r2SCAN+rVV10 run on AgHgBr3 (Cmc21) finished: electron effective mass m_e* along the c direction = 0.34 mₑ, electron effective mass along a = 0.40 mₑ, effective electron mass in the b direction = 0.41 mₑ
GGA-PBEsol run on Mg3CdO4 (R-3m) finished: m_h* (harmonic average over directions) = 0.975 mₑ
r²SCAN run on Nb4Te4SeS (P2/m), 2 + 2 superlattice finished: computed energy band gap = 0.00 eV
r2SCAN+rVV10 run on C12H10CdCl2N6S2 (P2/c) finished: formation enthalpy = -0.05 eV/atom
r2SCAN+rVV10 run on Ag2Cu2O2(SeO3) (P-1) finished: maximum atomic magnetic moment μ_max = 0.57 μB, magnetisation μ_0M = 0.00 T, FM stabilisation energy against the most favourable competing order = -73 meV per magnetic atom
r2SCAN+rVV10 run on Rb2ZnSnTe4 (I-42m) finished: electron DOS effective mass = 0.34 mₑ, effective DOS N_c (T = 300 K) = 5.1e+18 cm^-3, energy difference between the first and second conduction bands = 2.26 eV, valence-band hole effective mass = 0.81 mₑ, DOS effective mass m*_DOS (holes) = 2.6 mₑ, effective density of states for holes at T = 300 K = 1.1e+20 cm^-3
MEAM (force field) run on L12 FePd3 (Pm-3m), +1.5% biaxial strain in the (110) plane finished: wavenumber of the lowest-lying optical phonon at the Brillouin zone centre (negative if imaginary) = 113.7 cm-1
r²SCAN run on ScMg2Hf (P4mm) finished: L* (CIELAB colour) = 82, CIELAB a* (+ red, − green) = -1, CIELAB b* = -2, C* value in CIELAB color space = 2
r²SCAN run on Y2ZnGa8 (P4/mmm) finished: volume-normalised absorption cross-section of a small spherical particle in water over 400–700 nm = 9.9 μm²/μm³, volume-normalised absorption cross-section of a small spherical particle in water over 700–1350 nm = 2.8 μm²/μm³
LDA run on Zr2Mo (P-3m1) (remark: doubtful: it includes the strain energy of another functional's geometry) finished: formation enthalpy = 0.04 eV/atom
SevenNet-0 (machine-learned potential) run on NbCo5 (Cmmm) (remark: doubtful: it relaxed to a cell whose proportions differ from the given one's by over 8%) finished: maximum phonon frequency at Γ (simulation cell) = 250.0 cm-1
r²SCAN run on ZrAl4C4 (P-3m1) finished: superconducting transition temperature for μ* = 0.10 = 0.00 K, superconducting transition temperature for μ* = 0.16 = 0.00 K
HSE run on Ru2ZnSn (Fm-3m) finished: computed energy band gap = 0.00 eV
r2SCAN shifted to the HSE06 gap run on Na2Gd2MgSi4O12F2 (P21/c) finished: index of refraction along b at a wavelength of 589 nm = 1.62, RI at 589 nm (5° from the c axis) = 1.64, refractive index at 589 nm nearly normal to the bc plane = 1.65
r²SCAN run on Sr2MnRh3Sb4 (P-4m2), 121Sb Mössbauer spectrum finished: ⟨δ⟩ relative to InSb = 1.53 mm/s
r2SCAN+U run on PuSbO5 (C2/c) finished: formation enthalpy = -2.30 eV/atom
the study of a defect (r2SCAN+rVV10, along one configuration coordinate) run on Ag2HgSiTe2Se2 (C2), bismuth dopant on a tellurium site finished: FWHM of the defect emission band at 300 K = 0.26 eV, Huang–Rhys parameter S of the defect center = 12.8
r²SCAN run on GaIr2O6 (P321) (remark: metallic, and in good metals electrons carry most of the heat) finished: B/G = 2.24, speed of longitudinal sound waves = 6.39 km s⁻¹, transverse elastic wave velocity v_t = 3.38 km s⁻¹, mean sound velocity v_m = 3.78 km s⁻¹, Debye temperature = 519 K, lower limit of lattice thermal conductivity = 1.6 W m⁻¹ K⁻¹
r2SCAN+rVV10 run on NaNpBr4 (Imma) finished: distance between the nearest neptunium and bromine atoms = 2.85 Å, distance between the nearest sodium and bromine atoms = 2.89 Å
r²SCAN run on Ca2PtSn3 (Cm) finished: shear modulus G = 24.3 GPa, Young modulus = 64.2 GPa, Poisson's coefficient ν = 0.32, calculated density = 6.93 g cm⁻³, inverse volume compressibility = 59.5 GPa, universal elastic anisotropy (A_U) = 0.53
r²SCAN run on VNiGe (P-6m2), +4.5% shear strain between [0001] and [1-100] (remark: doubtful: two programs disagree under PBEsol) finished: extinction coefficient at 589 nm = 2.514
TPSS run on TiTaMoIr (F-43m) finished: formation enthalpy = -0.58 eV/atom
r2SCAN+rVV10 run on monolayer antimonene on Co(10-10) (remark: the sheet didn't stay whole) finished: unrelaxed work of separation W_sep = 3.11 J/m2, interfacial spacing = 1.82 Å, contact work function = 4.81 eV, vacuum level shift on adding the 2D layer = -0.434 eV
r²SCAN run on wurtzite InN (P63mc), (0001) surface, ending in In over N finished: vacuum work function = 3.59 eV